DFT results

| Crystal | Symmetry | Theory | Remark | Result |
|---|---|---|---|---|
| InZrMgC | #187 | DFT-r2SCAN | - | volume of the unit cell (8 atoms) 147.2 Å³ |
| InAu2Er2 | #127 | DFT-r2SCAN | - | volume of the unit cell 226.1 Å³; number of formula units Z 2; volume per atom 22.61 Å³ |
| Ta4InGeC2 | P-6m2 | DFT-r2SCAN | - | unit cell volume 118.8 Å³; number of formula units Z 1 |
| SnGeAs2 | #122 | PET-OMat-S (machine-learned potential) | doubtful: it relaxed to a cell whose proportions differ from the given one's by over 8% | volume of the conventional unit cell 423.7 Å³; number of formula units Z 4 |
| Ag2PdI6 | C2/m | r2SCAN+rVV10 | - | cell volume (18 atoms) 603.2 Å³ |
| PbLiSb2 | #164 | DFT-r2SCAN | - | unit cell volume 106.0 Å³; number of formula units Z 1 |
| NbTa2C3 | P-3m1 | DFT-PBEsol | - | unit cell volume (6 atoms) 65.80 Å³ |
| SnMn4C2As | #187 | PET-OMat-S (machine-learned potential) | not the ground state | unit-cell volume 96.25 Å³; number of formula units Z 1 |
| V2ZrBaO8 | #12 | DFT-r2SCAN | - | unit cell volume 395.0 Å³; number of atoms in the cell 24 |
| CaBr2 | #166 | r2SCAN+D4 | - | cell volume V (hexagonal axes, 9 atoms) 294.8 Å³ |
| Al3NiRhPt | #65 | DFT-r2SCAN | - | unit cell volume (Z = 4) 315.0 Å³ |
| MoW | #166 | PET-OMat-S (machine-learned potential) | - | unit-cell volume (hexagonal axes, 24 atoms) 383.6 Å³ |
| SnGe3 | #12 | GFN1-xTB (tight binding) | - | unit cell volume (16 atoms) 415.6 Å³ |
| Ga2Mg4Y | #136 | DFT-r2SCAN | - | unit cell volume (14 atoms) 301.0 Å³ |
| ZrTiS2Se2 | #164 | rev-vdW-DF2 | - | conventional cell volume (6 atoms) 131.4 Å³ |
| HgCdS2 | #31 | PET-MAD-S 1.6 (machine-learned potential) | - | volume of the conventional unit cell 206.1 Å³; number of formula units Z 2 |
| TaNbN2 | Pmm2 | DFT-r2SCAN | - | cell volume V 43.37 Å³; number of formula units Z 1 |
| Ti3Si2 | P4/mbm | optB86b-vdW | - | unit cell volume 150.8 Å³; number of formula units Z 2 |
| PbV3 | #63 | DFT-r2SCAN | - | conventional cell volume (Z = 4) 256.4 Å³ |
| YPSe3 | #2 | r2SCAN+rVV10 | - | cell volume 511.8 Å³; number of atoms in the cell 20 |
| Ti4CP2N | P-3m1 | PET-OMAD-S (machine-learned potential) | - | unit cell volume 96.03 Å³; number of formula units Z 1 |
| Bi2I3Cl3 | #43 | DFT (LDA) | - | cell volume V 2264 Å³; number of atoms in the cell 64; volume per atom 35.37 Å³ |
| cubic perovskite SnMgO3 | - | DFT-PBEsol | - | conventional cell volume 63.48 Å³; number of atoms in the cell 5; volume per atom 12.70 Å³ |
| GaInSbAs | #160 | vdW-DF-C09 | - | unit cell volume (hexagonal axes) 351.8 Å³; number of formula units Z 3 |
| C14H30N2O14 | #2 | r2SCAN+rVV10 | - | unit cell volume 469.8 Å³; number of atoms in the cell 60; volume per atom 7.830 Å³ |
| Nb8Hf8CsSi16Sb9Te7 | #8 | r2SCAN+rVV10 | - | conventional cell volume 2233 Å³; number of formula units Z 2 |
| Sr4SeS5 | #8 | PET-OMAD-S (machine-learned potential) | - | unit cell volume 504.6 Å³; number of atoms in the cell 20; volume per atom 25.23 Å³ |
| Sn2MgBeSb4 | #121 | SCAN | - | volume of the unit cell 497.3 Å³; number of formula units Z 2 |
| ZnHg2CdTe4 | #160 | PET-MAD-S 1.6 (machine-learned potential) | - | volume of the conventional unit cell (hexagonal axes) 807.3 Å³; number of atoms in the cell 24 |
| Pt2V | #63 | DFT-r2SCAN | - | unit cell volume (12 atoms) 175.0 Å³ |
| InTiSb | #129 | DFT (LDA) | - | cell volume (6 atoms) 123.5 Å³; volume per atom 20.58 Å³ |
| MnSiO3 clinopyroxene | - | PBEsol, at 300 K with vibrations, on the crystal relaxed again in that | - | volume of the conventional unit cell (40 atoms) 469.6 Å³ |